HSE predicts that Ca3Mg2Sb4 [C2/m] has a theoretical electronic band gap of 0.00 eV.